{"compound": "Immm RbO(011) on Fm-3m TmN(100)", "method": "r2SCAN+rVV10 with HSE06 band edges", "remark": "4f levels left out", "valence band discontinuity ΔEv (positive if higher in RbO) [eV]": 0.39, "conduction band discontinuity ΔEc (positive if higher in RbO) [eV]": 2.96}
{"compound": "monoclinic MnCe2Tl3S6", "space_group": "C2/m, no. 12", "method": "r2SCAN+rVV10", "Tl 6s orbital occupancy per atom": 1.9, "mean energy of the filled thallium 6s states measured from the Fermi level [eV]": -4.73, "Tl 6p orbital occupancy per atom": 0.9, "Ce 5d orbital occupancy per atom": 2.0, "Ce 4f orbital occupancy per atom": 1.1, "mean energy of the filled cerium 4f states measured from the Fermi level [eV]": -0.83}
{"compound": "monoclinic SnH5C2PO3", "space_group": "Cc, no. 9", "method": "r2SCAN+rVV10", "phonon cut-off frequency ν_max [cm^-1]": 3101, "mean phonon frequency [cm^-1]": 984, "Debye temperature from the mean phonon frequency [K]": 1887, "maximum phonon gap width Δω_max [cm^-1]": 1500, "zero-point energy (ZPE) [meV per atom]": 182.9, "specific heat cv at 298 K [J/g·K]": 0.619}
{"compound": "tetragonal MoNb2", "space_group": "I4/mmm, no. 139", "method": "r2SCAN", "elastic constant C11 [GPa]": 353, "elastic constant C12 [GPa]": 135, "elastic constant C13 [GPa]": 137, "elastic constant C33 [GPa]": 310, "elastic constant C44 [GPa]": 32.4, "elastic constant C66 [GPa]": 38.5}
{"compound": "orthorhombic Sc4OSe3", "space_group": "Cmmm, no. 65", "method": "MACE-MPA-0 (machine-learned potential)", "volume per atom [Å³/atom]": 18}
{"compound": "orthorhombic TiLaClF6", "space_group": "Pnma, no. 62", "method": "r2SCAN", "volume per atom [Å³/atom]": 16}
{"compound": "orthorhombic AgCaSb", "space_group": "Pnma, no. 62", "method": "r2SCAN", "median energy of optical transitions [eV]": 2.921}
{"compound": "trigonal Nb2NiO6", "space_group": "P321, no. 150", "method": "r2SCAN+U shifted to the HSE06 gap", "threshold energy for direct absorption of 1 per micrometer [eV]": 4.02, "calculated blueshift of the absorption onset from the bandgap [eV]": 0.18, "threshold energy for direct absorption of 10 per micrometer [eV]": 4.29, "direct-transition absorption coefficient α(589 nm) [per μm]": 0.00, "ideal solar cell efficiency for a 0.5 μm thick absorber with direct absorption only [%]": 0.0}
{"compound": "Rb2Pt3NpO12", "space_group": "R-3m", "method": "r2SCAN", "magnetization [T]": 0.13, "spin polarization of the density of states at the Fermi level [%]": -78}
{"compound": "HfPtPd2", "space_group": "P4/mmm", "method": "BEEF-vdW", "lowest optical phonon frequency at Γ (imaginary shown as negative) [cm^-1]": 99.25}
{"compound": "cubic PbSe(100) on wurtz-stannite Cu2MgSiS4(010)", "method": "r2SCAN+rVV10 with HSE06 band edges", "valence band discontinuity ΔEv (positive if higher in PbSe) [eV]": 0.917, "conduction band discontinuity ΔEc (positive if higher in PbSe) [eV]": -1.88}
{"compound": "tetragonal DyKSe4", "space_group": "P4/nbm, no. 125", "method": "DD-r2SCANH", "remark": "4f levels left out", "calculated bandgap [eV]": 1.5}